DFT results

Compound  Space group  Case  Theory  Result
SnMnAg₂Te₄  Pmn2₁  -  r2SCAN+rVV10  hole mass (along a) 0.31 m_e; hole mass (along c) 1.9 m_e; hole mass (along b) 2.4 m_e
(010) Ag₂SiSe₃ surface  P2₁/c  10.3 Å film  N12  surface ionization energy 5.2 eV
tristrontium magnesium disilicate (Sr₃MgSi₂O₈)  C2/c  at 600 K  r²SCAN  frequency below which heat is carried (50%) 83 cm-1; frequency below which heat is carried (90%) 399 cm-1
Al₃Ni₂Zr  P6/mmm  -  r²SCAN  colour CIELAB (L*) 76; colour CIELAB (a*) 1; colour CIELAB (b*) 4; colour CIELAB (C*) 4
clinopyroxene NiCaGe₂O₆  -  at 300 K  r2SCAN+U  median free path (heat carriers) 26 nm; median speed (heat carriers) 3.2 km/s; median lifetime (heat carriers) 8.0 ps
Ba2PdZn  R3m  -  r2SCAN+rVV10  volume 37 Å³ per atom
Au2Cu  I4/mmm  Ga substituting for Au, 1 in 18  HSE06  density of states within about 0.4 eV of the Fermi level 0.253 states/eV per atom
monoclinic zirconium oxide  -  substitutional germanium on the zirconium site  r²SCAN  transition level above valence band (+1/0) 0.04 eV; transition level above valence band (0/-2) 3.04 eV